Calculated properties

Task: estimate the r2SCAN result for TaNb$_{5}$C$_{6}$ (C2/m, No. 12).
Answer: ρ 8.84 g cm⁻³, decomposition energy ΔE$_{d}$ (compound minus competing phases) 10 meV/atom, E$_{coh}$ per atom 7.80 eV per atom and DOS at the Fermi level 0.33 per eV per atom

Task: estimate the PBEsol result for KZr$_{2}$N$_{3}$ (I4/mmm, No. 139).
Answer: ρ 4.71 g cm⁻³ and decomposition energy ΔE$_{d}$ (compound minus competing phases) -66 meV/atom

Q: What does r2SCAN+rVV10 give for amorphous La52Al48 oxide (remark: a learned potential made the glass)?
A: The mass density is 5.04 g cm⁻³.

Task: estimate the r2SCAN+rVV10 result for amorphous Ga28Ge28Se44 (remark: a learned potential made the glass).
Answer: mass density 4.86 g cm⁻³

Task: estimate the r2SCAN result for melt-quenched amorphous tungsten-aluminum (70 at.% W and 30 at.% Al) (remark: a learned potential made the glass).
Answer: mass density 14.27 g cm⁻³, average number of nearest neighbors per atom 12.5, average bond length 2.828 angstrom and energy of formation 0.234 eV per atom

Q: What does r2SCAN give for BaY$_{2}$Mg$_{2}$C$_{3}$ (P-1, No. 2)?
A: The ρ is 3.58 g cm⁻³, the decomposition energy ΔE$_{d}$ (compound minus competing phases) is 58 meV/atom, the E$_{coh}$ per atom is 4.84 eV per atom and the DOS at the Fermi level is 0.36 per eV per atom.

Task: estimate the r2SCAN+rVV10 result for Mg2Sc2Te5 (P63/mmc).
Answer: ρ 5.07 g cm⁻³ and E$_{coh}$ per atom 3.95 eV per atom

Task: estimate the r2SCAN result for Cu5Si2S (P21/m).
Answer: ρ 6.00 g cm⁻³, decomposition energy ΔE$_{d}$ (compound minus competing phases) 75 meV/atom, E$_{coh}$ per atom 4.10 eV per atom and DOS at the Fermi level 0.24 per eV per atom

Task: estimate the r2SCAN+rVV10 result for Y$_{5}$SiSe$_{5}$ (C2/m, No. 12).
Answer: ρ 5.04 g cm⁻³, decomposition energy ΔE$_{d}$ (compound minus competing phases) -19 meV/atom, E$_{coh}$ per atom 5.62 eV per atom and DOS at the Fermi level 0.20 per eV per atom

Q: What does r2SCAN+rVV10 give for Bi$_{4}$Sb$_{2}$Se$_{9}$ (P-3m1, No. 164)?
A: The ρ is 6.98 g cm⁻³, the decomposition energy ΔE$_{d}$ (compound minus competing phases) is 8 meV/atom and the E$_{coh}$ per atom is 3.05 eV per atom.

Q: What does r2SCAN give for ScSb$_{3}$S$_{6}$ (P2$_{1}$/m, No. 11)?
A: The ρ is 3.93 g cm⁻³, the decomposition energy ΔE$_{d}$ (compound minus competing phases) is 29 meV/atom and the E$_{coh}$ per atom is 3.69 eV per atom.

Q: What does r2SCAN give for Ca$_{26}$MnF$_{54}$ (Fm-3m, No. 225)?
A: The ρ is 3.27 g cm⁻³, the decomposition energy ΔE$_{d}$ (compound minus competing phases) is 3 meV/atom and the E$_{coh}$ per atom is 5.47 eV per atom.